Formula & Space group & System & Functional & Remark & Result \\
\hline
B1 Ga2 In2 N5 & Imm2 & - & MACE-MPA-0 (machine-learned potential) & - & frequency of the lowest Γ-point optical mode (negative values denote imaginary frequencies) -299.8 cm⁻¹ \\
Ba1 Bi1 O4 Sr1 & I4mm & - & r2SCAN meta-GGA & - & Ba 5d PDOS at E_F (states/eV/Ba atom) 0.013; Sr 4d PDOS at E_F (states/eV/Sr atom) 0.013; Bi 6s PDOS at E_F (states/eV/Bi atom) 0.19; Bi 6p PDOS at E_F (states/eV/Bi atom) 0.041; O 2p PDOS at E_F (states/eV/O atom) 0.11 \\
In4 Se3 & Pnnm & free holes & r2SCAN + spin-orbit coupling & The undoped crystal's own electrons and holes change the coefficient by 10 μV/K or more up to 10¹⁸ per cm³ at 600 K and up to 10¹⁹ at 900 K, and the second set's often at heavier doping and lower temperature too. Those values, of which some even have their sign reversed, hang on the gap, and on giving electrons and holes the same relaxation time. r2SCAN usually makes a gap too narrow. HSE06 gives these bands a gap of 0.59 eV & thermopower S with 1e+18 carriers/cm³ at 600 K 366 μV/K; thermopower S with 1e+19 carriers/cm³ at 600 K 259 μV/K; thermopower S with 1e+20 carriers/cm³ at 600 K 100 μV/K; thermopower S with 1e+21 carriers/cm³ at 600 K 42 μV/K \\
Ni4 P2 Sr1 & Cmmm & - & r2SCAN meta-GGA & - & CIE 1976 lightness 77; CIE a* -2; b* 4; CIELAB chroma C* 5 \\
Ca5 P8 & C2/m & n-type carriers & r2SCAN + spin-orbit coupling & - & thermopower S with 1e+18 carriers/cm³ at 300 K -535 μV/K; thermopower S with 1e+19 carriers/cm³ at 300 K -340 μV/K; thermopower S with 1e+20 carriers/cm³ at 300 K -164 μV/K; thermopower S with 1e+21 carriers/cm³ at 300 K -38 μV/K \\
Re1 Si1 Zr1 & P-62m & - & r2SCAN meta-GGA & - & mean atoms-in-molecules (AIM) basin volume for Zr 12.6 Å3; mean atoms-in-molecules (AIM) basin volume for Re 20.1 Å3; mean atoms-in-molecules (AIM) basin volume for Si 15.4 Å3 \\
Fe3 O4 & Imma & - & r2SCAN+U, by a search for non-collinear orders & - & net magnetic moment (non-collinear calculation) 4.00 μB per formula unit \\
Ba1 In2 Te4 & I422 & - & r2SCAN+rVV10 & - & ratio of bulk to shear moduli (K/G) 1.61; P-wave velocity V_P 2.87 km/s; shear wave velocity 1.67 km/s; Debye velocity 1.85 km/s; Debye temp. 165 K; amorphous limit of the lattice thermal conductivity 0.31 W/(m·K) \\
Sr2GeSe2S2 & Ama2 & (110) surface, ending in Se over S, from the bulk band edges & HSE06 hybrid DFT & - & VBM depth below vacuum 6.79 eV \\
ordered Ag2Te0.5Se2.5 (321) surface & I4/m & - & r2SCAN+rVV10 & - & surface energy σ 0.56 J m-2 \\
Ca2 In1 La1 N1 & P4/mmm & - & DFT (PBEsol) & - & single-crystal elastic constant C33 116.3 GPa; single-crystal elastic constant C44 45.06 GPa; direction-averaged Drude plasma frequency 2.991 eV; basal-plane Drude plasma energy ħω_p 3.088 eV; ω_p ∥ c 2.787 eV; directionally averaged resistivity–mean free path product 17.80 10⁻¹⁶ Ω m² \\
K1 La1 O6 Sn2 & Imm2 & - & evGW0@r2SCAN & - & calculated smallest direct gap 3.992 eV \\
cubic perovskite SrSiO3 & - & N replacing O & HSE06 hybrid DFT & - & donor level (+/0) above E_v 1.08 eV; donor level (+/0) below E_c 3.64 eV; acceptor level (0/-) above E_v 2.00 eV; acceptor level (0/-) below E_c 2.71 eV \\
Cl6 Ga2 U1 & P2_1/c & - & r2SCAN+U & - & valence-band hole effective mass at an angle of 6° to the reciprocal axis a* 6.9 m₀; hole effective mass at 6 degrees from the crystallographic c direction 31 m₀; hole eff. mass (b direction) 37 m₀ \\
Au1 Nb3 Ta3 & P-1 & - & r2SCAN meta-GGA & - & Ta 5d electron count per atom (filled states) 4.0; centre of gravity of the occupied Ta 5d states with respect to the Fermi energy -1.89 eV; Nb 4d electron count per atom (filled states) 4.3; centre of gravity of the occupied Nb 4d states with respect to the Fermi energy -1.81 eV; Au 5d electron count per atom (filled states) 9.4; centre of gravity of the occupied Au 5d states with respect to the Fermi energy -5.60 eV \\
P63/mmc Zr(0001) on P21/c GeS2(001) & - & - & r2SCAN+rVV10 & this method failed a lab check: work of separation & work of interfacial separation 3.41 J m-2 \\